In the lab, BiSbTe3 (R-3m) shows a thermal conductivity of 1 W/(m K) (lattice part, p-type). BiSbTe3 (R3m) (temperature: 300) was studied in HSE06+D3, where its HSE06 κph(300 K) along the crystallographic c axis from the Peierls–Boltzmann equation equals 1.24 W m-1 K-1. Within HSE06+D3, ZrSeS (P3m1) (temperature: 300) is found to have a HSE06 κph(300 K) along the crystallographic c axis from the Peierls–Boltzmann equation of 4.32 W m-1 K-1.